First-principles data

Compound, Symmetry, System, Functional, Remark, Result
hexagonal tungsten dinitride, "P6_422, #181", -, r2SCAN, -, energy separation between the two highest valence bands 0.00 eV
BaSrCu2Sn4, Amm2, -, r2SCAN, -, electron occupation of the 5p subshell per tin atom 3.2; occupied Sn 5p band centre relative to EF -2.46 eV
orthorhombic SrAu2Si, "Cmcm, #63", -, r2SCAN, -, imaginary dielectric function ε2 (interband only) at 0.5 eV 35; imaginary dielectric function ε2 (interband only) at 0.75 eV 30; imaginary dielectric function ε2 (interband only) at 1 eV 29; imaginary dielectric function ε2 (interband only) at 1.25 eV 22; imaginary dielectric function ε2 (interband only) at 1.5 eV 18; imaginary dielectric function ε2 (interband only) at 2 eV 13
orthorhombic CdHg3Te4, "Amm2, #38", -, r2SCAN, without LO-TO splitting, highest phonon wavenumber at q = 0 (without LO–TO splitting) 141 1/cm
Ag (001) on top of PbO (001), -, -, r2SCAN+rVV10, -, interface distance d_int 2.76 Å
rhombohedral CsMo6Se7, "R-3, #148", -, r2SCAN, -, Fermi-level density of states 0.38 per eV per atom
"non-crystalline Al2O3–HfO2–TiO2 (42.9 mol% Al2O3, 37.1 mol% HfO2, 20 mol% TiO2)", -, -, r2SCAN, a learned potential made the glass, static relative permittivity 13.376
trigonal Be2V(PO4)2, "P-3, #147", -, r2SCAN+U, -, net spin moment 0.0 Bohr magnetons per atom
Sr2ZnBiN, P21/m, at 300 K, r2SCAN+rVV10, -, upper cut-off frequency enclosing 50% of the integrated spectral thermal conductivity κ(ω) for 100 nm grains 46 1/cm; upper cut-off frequency enclosing 90% of the integrated spectral thermal conductivity κ(ω) for 100 nm grains 109 1/cm
trigonal SrMg2CrH8, "P-3m1, #164", -, r2SCAN, -, local magnetic moment on Cr 1.39 μB
In5S5Cl, P21/m, -, r2SCAN + SOC, -, spin-orbit-induced spin splitting in the valence band 0.00 meV; linear-in-k valence-band spin-splitting parameter 0.00 eV Å; SOC-induced conduction-band spin splitting 0.00 meV; coefficient α of the linear-in-k spin splitting in the conduction band 0.00 eV Å
HfNiCu4, F-43m, -, r2SCAN, "metallic, and in good metals electrons carry most of the heat", Pugh's ductility index (B/G) 2.60; vl 4.94 km/s; speed of sound (transverse waves) 2.49 km/s; average speed of sound 2.79 km/s; ΘD 356 K; theoretical minimum κL 1.0 W/(m·K)